formula	symmetry	functional	remark	result
SrRhH<sub>5</sub>	#57	DFT-r2SCAN	-	E above hull 0.0 meV/atom; cohesive energy per atom 3.23 eV per atom; mass per unit volume 4.60 g/cm3
δ-NbN (100) contact to BST50 (100) [perovskite (110)]	-	r²SCAN+rVV10 with HSE06 band edges	this method failed a lab check: a barrier's change between two metals on one substrate	Schottky barrier to the conduction band 0.0300 eV; Schottky barrier to the valence band 3.28 eV
SrCaAu4	Immm	DFT-r2SCAN	metallic, and in good metals electrons carry most of the heat	bulk modulus divided by modulus of rigidity 3.26; compressional wave velocity 2.89 km/s; speed of sound (transverse waves) 1.35 km/s; mean sound velocity v<sub>m</sub> 1.52 km/s; T<sub>D</sub> 157 K; minimum lattice thermal conductivity κ<sub>min</sub> 0.37 W/m·K
CaLaNi<sub>8</sub>B<sub>2</sub>	#191	DFT-r2SCAN	-	volume 12.4 Å3/atom